DFT results

| crystal | space group | system | measured | method | remark | result |
|---|---|---|---|---|---|---|
| Au2 S1 | Pn-3m, #224 | - | - | PET-MAD-S 1.6 (machine-learned potential) | - | GH 5.40 GPa; Young's modulus (Voigt–Reuss–Hill average) 15.80 GPa; stiffness matrix element C11 73.34 GPa; stiffness matrix element C12 67.43 GPa; stiffness matrix element C44 8.08 GPa; isotropic Poisson ratio (VRH) 0.462 |
| ordered SnTe0.5Se0.5 | P4/mmm, #123 | - | - | PBE | doubtful: the cell and its end members may not have kept one structure | energy relative to the composition-weighted average of SnTe and SnSe in their Fm-3m forms 28.75 meV atom⁻¹ |
| TiMoC | R3m | - | - | PBEsol | - | formation energy from the elements -0.5 eV per atom |
| Ba1 I1 P1 Sr1 | R-3m, #166 | - | - | r²SCAN | - | formation energy from the elements -1.7 eV per atom |
| Rh1 Se2 | P42/mnm, #136 | - | Rh1 Se2 (phase not stated): optical gap = 0.6 eV (298 K) | PBE | - | computed energy gap 0.0 eV |
| ordered Hf0.5Ti0.5Si | Pmmm, #47 | - | - | PBEsol | - | lowest Γ-point phonon frequency excluding acoustic modes (imaginary reported as negative) 76.06 1/cm |
| F2 I1 Na1 O1 | Cmc21, #36 | - | - | r²SCAN | - | high-frequency dielectric constant ε∞ 2.94; min ω_opt(Γ) 9 1/cm; ω_max(Γ) with LO–TO splitting 724 1/cm; lowest polar phonon frequency 78 1/cm; zero-frequency birefringence 1.72 |
| S6 Sc1 Tl1 Zr1 | C2/m, #12 | - | - | r2SCAN+rVV10 | - | ρ 4.49 g/cc; cohesive energy 4.77 eV per atom |
| Co7 H1 | R-3, #148 | - | - | r²SCAN | - | maximum on-site magnetic moment 1.99 μB; magnetic polarization J 1.91 T; unsigned degree of spin polarisation at EF 60 %; FM stabilisation energy against the most favourable competing order 142 meV per magnetic atom |
| Ge2 Ir1 Lu1 | Cmcm, #63 | - | - | r²SCAN | - | net magnetization 0.0 μB/atom |
| Nb1 O6 Ti1 Y1 | P212121, #19 | - | - | r²SCAN | - | ρ 5.13 g/cc; decomposition energy (negative if stable) 13 meV atom⁻¹; cohesive energy 6.99 eV per atom |
| Cl4 Cu1 In1 | I-4, #82 | - | - | the Bethe-Salpeter equation (on r2SCAN's bands) | - | lowest singlet exciton binding energy from the Bethe–Salpeter equation 0.620 eV; energy of the first bright exciton relative to the lowest singlet exciton 0.000 meV; total oscillator strength of the lowest bright exciton 0.19 per nm³; singlet–triplet energy gap ΔEST 61.6 meV |
| beta-Li3Sb | - | (001) in-plane biaxial strain of +0.8% | unstrained Li3Sb (β, Fm-3m): density = 3.29 g/cm³ | r²SCAN | - | ρ 3.369 g/cc; mean distance to the closest neighbouring atom 2.837 Å; shortest Sb–X distance (X in the first shell) 2.837 Å; first-shell Sb bond distance (max.) 2.837 Å; strain perpendicular to the (001) plane -0.717 % |
| RbBS6 | P-4 | - | - | r²SCAN | - | ρ 2.12 g/cc; decomposition energy (negative if stable) 116 meV atom⁻¹; cohesive energy 3.50 eV per atom |
| calcite LuBO3 | - | - | - | HSE06 | - | computed energy gap 7.0 eV |
| F6 Hg2 In1 Nb1 | R3, #146 | - | - | r2SCAN+rVV10 | - | net magnetization 0.0 μB/atom |
| ordered ZnS0.75Se0.25 | R3m, #160 | - | - | PBE | - | lowest Γ-point phonon frequency excluding acoustic modes (imaginary reported as negative) 52.98 1/cm; ε∞ (isotropic average) 6.271; n_avg (long-wavelength limit, mean over directions) 2.504 |
| As2 Mg2 Sr1 | P-3m1, #164 | spin-paired calculation | - | r²SCAN | - | cell volume per atom 25 Å3/atom |
| Pb6SeS2Te3 | P31m | - | - | PET-OMat-S (machine-learned potential) | - | formation energy from the elements -0.4 eV per atom |
| Au7 Cs4 Sn2 | R-3m, #166 | aluminum substitutional on tin (AlSn), 1 out of 4 | - | r²SCAN | - | cell length a 6.886 Å; unit-cell edge length c 29.52 Å; doped-site bond distance d_avg, averaged over the 4 nearest neighbours 2.604 Å; per-atom volume change ΔV/V0 -1.839 % |
| Hg2 Mo2 O7 | P-1, #2 | - | - | r2SCAN with independent particles and HSE06's gap, at 589 nm | - | refractive-index anisotropy Δn at 589 nm (when below the direct energy gap) 0.359; refractive index n at 589 nm (below the direct band gap) 2.31 |
| tetragonal KN3 | I4/mcm | - | density = 2.04 g/cm³ (body-centred tetragonal) | r2SCAN+rVV10 | - | ρ 2.13 g/cc; decomposition energy (negative if stable) -36 meV atom⁻¹; cohesive energy 4.07 eV per atom |
| Mg5 P4 Sr1 | P-3m1, #164 | - | - | r2SCAN+rVV10 | - | formation energy from the elements -1.0 eV per atom |
| 4H-SiC co-doped with Be (10^19.5 cm⁻³) and N (10^19.5 cm⁻³) and grown at 2175 °C with an anion share of 1 | - | - | - | VASP (PBEsol) | an upper limit | decimal logarithm of the hole number density per cubic centimetre 0.0000 |